Calculated properties

WC run on InCl (P63/mmc) finished: minimum optical phonon frequency ω_min at the Γ point (imaginary modes negative) = -60.82 1/cm
r²SCAN run on MoGe2C3 (P3m1) finished: minimum optical phonon frequency ω_min at the Γ point (imaginary modes negative) = 101.3 1/cm
LDA run on PbBrI (R-3m), at 1 GPa finished: minimum optical phonon frequency ω_min at the Γ point (imaginary modes negative) = 23.02 1/cm
CHGNet 0.3.0 (machine-learned potential) run on Ga3AlN4 (I-42m), -3% uniaxial strain along [001] finished: minimum optical phonon frequency ω_min at the Γ point (imaginary modes negative) = 169.0 1/cm